Q: What does HSE06 hybrid DFT give for TiV3C2P2 in P3m1?
A: The near-Fermi-level density of states (DOS, window half-width ≈ 0.2 eV) is 0.276 states/eV per atom, the G_VRH is 170.4 GPa, the Young's modulus (Voigt–Reuss–Hill average) is 414.5 GPa, the second-order elastic constant C11 is 411.6 GPa, the second-order elastic constant C12 is 122.7 GPa and the second-order elastic constant C13 is 171.1 GPa.